monoclinic In2GaAs2P [Cm] by r2SCAN => mean distance d_avg of the 4 nearest atoms from the P site 2.510 Å